Simulation summary

We ran PBEsol+U on AgCuF₄ (P2₁/c) and found that its vibrational frequency with the highest IR intensity is 507 cm⁻¹, its maximum IR mode intensity is 258 km/mol, its ΣI_IR is 1343 km/mol and its highest infrared-active longitudinal optical mode frequency is 556 cm⁻¹.
We ran r2SCAN meta-GGA on Mn₂Co₂Ir₂AlSi (P-4m2) and found that its absorptive part of the interband relative permittivity at 0.5 eV is 30, its absorptive part of the interband relative permittivity at 0.75 eV is 26, its absorptive part of the interband relative permittivity at 1 eV is 16, its absorptive part of the interband relative permittivity at 1.25 eV is 13, its absorptive part of the interband relative permittivity at 1.5 eV is 12 and its absorptive part of the interband relative permittivity at 2 eV is 15.
We ran r2SCAN+rVV10 on Ag2CuSnSe3S (Cm) and found that its Re(ε) at 633 nm is 4.7 and its dielectric loss factor ε″ at 633 nm wavelength is 5.6.
When AgI (F-43m) is measured, the density is 5.68 g/cm³ (miersite, zincblende). When AgI (phase not stated) is measured, the cohesive energy is 2.3 eV per atom. When gamma-silver iodide is calculated with r2SCAN+rVV10, the ρ_calc is 5.63 g cm⁻³, the energy relative to competing phases is 22 meV per atom and the atomisation energy per atom is 2.56 eV atom⁻¹.
We ran r2SCAN meta-GGA on HfTi₂NiIr₂Al₃ (Amm2) and found that its average atomic basin volume of hafnium from Bader analysis is 13.0 Å^3, its average atomic basin volume of titanium from Bader analysis is 10.0 Å^3, its average atomic basin volume of nickel from Bader analysis is 24.3 Å^3, its average atomic basin volume of iridium from Bader analysis is 27.7 Å^3 and its average atomic basin volume of aluminum from Bader analysis is 8.3 Å^3.
When BaCuPdF₆ (C2) is calculated with r2SCAN+U, the Ba 5p orbital occupancy per atom is 5.9, the VBM-referenced center of mass of the occupied Ba 5p partial DOS is -10.52 eV, the Cu 3d orbital occupancy per atom is 9.1, the VBM-referenced center of mass of the occupied Cu 3d partial DOS is -3.47 eV, the Pd 4d orbital occupancy per atom is 8.3 and the VBM-referenced center of mass of the occupied Pd 4d partial DOS is -1.53 eV.
When MgAl₂S₄ (magnesium thioaluminate) (I-4) is calculated with r2SCAN, Reuss's bound at 300 K, the r2SCAN Reuss-averaged bulk modulus at room temperature is 43.3 GPa.
When the Vac_{O}-Al_{Sn} associate in rutile tin dioxide is calculated with r2SCAN meta-GGA (remark: at or just beyond a band edge in HSE06), the trap level Et − Ev (+/0) is 1.89 eV.
We ran HSE06 hybrid DFT on Na₃Ag₃ZnF₈ (R-3m) and found that its calculated smallest valence-to-conduction band separation at the same k-point is 3.76 eV and its calculated E_gap with SO coupling is 3.67 eV.
When electrons in HfS2 (R-3m) is calculated with HSE06 + SOC, the thermopower at room temperature for a doping level of 1e+18 cm⁻³ is -539 uV/K, the thermopower at room temperature for a doping level of 1e+19 cm⁻³ is -342 uV/K, the thermopower at room temperature for a doping level of 1e+20 cm⁻³ is -159 uV/K and the thermopower at room temperature for a doping level of 1e+21 cm⁻³ is -44 uV/K.
When SrCuAu (P-6m2) is calculated with r2SCAN meta-GGA, the absorptive part of the interband relative permittivity at 0.5 eV is 39, the absorptive part of the interband relative permittivity at 0.75 eV is 24, the absorptive part of the interband relative permittivity at 1 eV is 8.1, the absorptive part of the interband relative permittivity at 1.25 eV is 6.0, the absorptive part of the interband relative permittivity at 1.5 eV is 16 and the absorptive part of the interband relative permittivity at 2 eV is 11.
We ran r2SCAN meta-GGA on an isolated Pd solute atom in FeNi₃ (I4/mmm) (remark: it replaces Ni; with a chemical potential of -0.05 eV for the replaced atom) and found that its heat of solution with respect to the pure elemental solute is 0.20 eV.
We ran r2SCAN meta-GGA on Hf4PdGa (P4/mcc) and found that its PDOS(EF) of hafnium 5d orbitals per eV per atom of Hf is 0.77, its PDOS(EF) of palladium 4d orbitals per eV per atom of Pd is 0.15, its PDOS(EF) of gallium 4s orbitals per eV per atom of Ga is 0.020 and its PDOS(EF) of gallium 4p orbitals per eV per atom of Ga is 0.26.
We ran r2SCAN meta-GGA on Ca5Ag2Bi (I4/mcm) and found that its plasma energy ħω_p is 2.10 eV, its Fermi velocity vF (rms) is 3.28 ×10⁵ m/s, its bulk resistivity × electron mean free path is 39.1 ×10⁻¹⁶ Ω m², its smallest intraband plasma frequency is 2.07 eV, its maximum plasma frequency is 2.15 eV and its resistivity–mean free path product along the best axis is 38.4 ×10⁻¹⁶ Ω m².
In the lab, NbB (Cmcm) shows a density of 7.5 g/cm³ (theoretical (X-ray) density). When NbB (niobium monoboride) (P2₁/m) is calculated with r2SCAN meta-GGA, the cell parameter a is 3.298 Å, the cell parameter along the b axis is 3.167 Å, the c lattice constant is 4.673 Å, the ρ_calc is 7.543 g cm⁻³, the avg. NN distance rNN is 2.146 Å and the average nearest-neighbor distance around Nb (CN = 7) is 2.440 Å.
We ran r2SCAN + SOC on Li₂MnOF₃ (P4₁) and found that its m_orb(Mn) for M ∥ a is -0.012 μB.
We ran r2SCAN meta-GGA on Sr5V3O13 (P63/m) and found that its VB1–VB2 splitting in the spin channel of the VBM is 0.00 eV.
When Pb₂InGaS₅ (Cmc2₁) is calculated with r2SCAN meta-GGA, the ΔEf is -0.75 eV atom⁻¹.
We ran HSE06 hybrid DFT on the (001) surface plane of Sr₂MgGe₂O₇ (P-42₁m) (outermost layer 2 Sr, subsurface 2 O, from the bulk band edges) and found that its valence band maximum below the vacuum level is 4.60 eV.
When CaCu₃Cr₂Sb₂O₁₂ (Pn-3) is calculated with r2SCAN+U, the electron band mass is 6.00 m_0.
We ran r2SCAN+rVV10 on TlIn4Cl5 (I4/m) and found that its mean net atomic charge of Tl from Bader analysis is 0.73 e, its mean net atomic charge of In from Bader analysis is 0.78 e and its mean net atomic charge of Cl from Bader analysis is -0.77 e.
We ran r2SCAN meta-GGA on Sc₆Ge₅ (Ibam) and found that its plasma energy ħω_p is 1.65 eV, its Fermi velocity vF (rms) is 2.02 ×10⁵ m/s, its bulk resistivity × electron mean free path is 41.3 ×10⁻¹⁶ Ω m², its smallest intraband plasma frequency is 1.47 eV, its maximum plasma frequency is 1.78 eV and its resistivity–mean free path product along the best axis is 38.6 ×10⁻¹⁶ Ω m².
When C4H8Cl3MoO2 (P-1) is calculated with r2SCAN+rVV10 shifted to the HSE06 gap, the RI (long-wavelength limit) is 1.81, the clamped-ion dielectric permittivity ε(∞) is 3.27, the 589 nm refractive index is 1.86, the Δn(λ → ∞) is 0.080, the birefringence at a wavelength of 589 nm is 0.100 and the constringence is 19.
We ran r2SCAN+U+rVV10 on Fr₂MnCl₅ (I4mm) and found that its effective mass of holes in the a–b plane is 3.1 m_0 and its hole effective mass along the c axis is 1.3 m_0.